First-principles data

tetragonal ordered CuGa₀.₅Al₀.₅S₂ (I-42m), absolute temperature 600 K by DFT (r2SCAN) -> κph ∥ a 4.2 W/m-K, κL along b 4.2 W/m-K, lattice thermal conductivity κl in the c direction 3.4 W/m-K
kusachiite (Bi₂CuO₄), XPS Cu 2p signal, reference: copper, in space group 225 by DFT (r2SCAN) (remark: Divalent Cu's line probably comes out about 2 eV too low, so even the shift's sign may be wrong) -> ΔBE (initial-state contribution) -0.04 eV
monoclinic Sc₆C₂O (C2/m) by DFT (r2SCAN) -> ε2 at 0.5 eV excluding the intraband (Drude) term 26, ε2 at 0.75 eV excluding the intraband (Drude) term 16, ε2 at 1 eV excluding the intraband (Drude) term 16, ε2 at 1.25 eV excluding the intraband (Drude) term 19, ε2 at 1.5 eV excluding the intraband (Drude) term 15, ε2 at 2 eV excluding the intraband (Drude) term 9.2
rhombohedral Ba₂Ca(BO₃)₂ (R-3m), absolute temperature 300 K by DFT (r2SCAN) -> κph 1.2 W/m-K, κL (isotopically pure) 1.2 W/m-K, lattice thermal conductivity at a grain size of 100 nm 1.2 W/m-K, lattice contribution to the thermal diffusivity 0.58 mm²/s, volumetric heat capacity at constant volume 2.10 MJ/(m³ K), heat-capacity-weighted anharmonic phonon linewidth as a percentage of frequency 7.8
orthorhombic NaPd₃Si₂ (Imm2) by r²SCAN + spin-orbit coupling (remark: The undoped crystal's own electrons and holes change the coefficient by 10 μV/K or more up to 10²¹ per cm³ at 300 K, up to 10²¹ at 600 K and up to 10²¹ at 900 K, and the second set's often at heavier doping and lower temperature too. Those values, of which some even have their sign reversed, hang on the overlap, and on giving electrons and holes the same relaxation time. HSE06 gives these bands no gap) -> intrinsic Seebeck coefficient at 300 K -9 μV K⁻¹, intrinsic Seebeck coefficient at 600 K -14 μV K⁻¹, intrinsic Seebeck coefficient at 900 K -18 μV K⁻¹
tetragonal Hf₅MnRh₄ (P4/mmm) by DFT (r2SCAN) -> elastic tensor component C11 254 GPa, elastic tensor component C12 165 GPa, elastic tensor component C13 137 GPa, elastic tensor component C33 295 GPa, elastic tensor component C44 59.1 GPa, elastic tensor component C66 66.1 GPa
FeNi2O4 (Fd-3m) by DFT (PBEsol) (remark: doubtful: two programs disagree under PBEsol) -> net magnetic moment μ 0.00 μB/atom
Nb₂TiSe₆, point defect Cl_Se (next to 1 Nb and 2 Ti) in a sheet, site fraction 1/18 by vdW-DF-C09 (remark: doubtful: it includes the strain energy of another functional's geometry) -> substitution energy -1.54 eV
orthorhombic TiAsSe (Immm) by DFT (r2SCAN) -> absolute value of the nuclear quadrupole coupling constant of arsenic 138 MHz, maximum arsenic nuclear quadrupole resonance (NQR) frequency 70.2 MHz, electric field gradient (EFG) Vzz at selenium nuclei -1.45 ×10²¹ V/m², electric field gradient asymmetry η at the selenium nucleus 0.92
tetragonal LiNbPt₆ (P4/mmm) by DFT (r2SCAN) -> volume-normalized absorption cross section of a small nanosphere in water (400–700 nm) 8.0 μm²/μm³, volume-normalized absorption cross section of a small nanosphere in water (700–1350 nm) 2.9 μm²/μm³
V2Rh3Ir3 (Amm2) by DFT (r2SCAN) -> compression modulus 314 GPa
ZnBe2S3 (Fdd2), Cr on Zn's site by hybrid DFT (HSE06) -> donor level (+1/0) above Ev 0.88 eV, donor level (+1/0) below Ec 3.22 eV, acceptor level (0/−1) above Ev 2.78 eV, acceptor level (0/−1) below Ec 1.32 eV
cubic BaGeSi (P2₁3) by DFT (r2SCAN) -> elastic tensor component C11 83.2 GPa, elastic tensor component C12 35.4 GPa, elastic tensor component C44 41.2 GPa
rhombohedral Fr₂TlVF₆ (R-3m) by r²SCAN+U -> spin splitting between the valence band edges 2.12 eV, spin splitting between the conduction band edges 1.19 eV
tetragonal BaCaRhIn₂ (P4/mmm) by DFT (r2SCAN) -> real permittivity ε′ at 633 nm 4.9, Im(ε) at 633 nm 17
rhombohedral Ba₂PbB₆O₁₂ (R-3c) by hybrid DFT (HSE06) -> optical dielectric constant 2.85, n 1.69, linear birefringence 0.108, reflectivity below the band gap 0.066, αe 25.6 Å³ per formula unit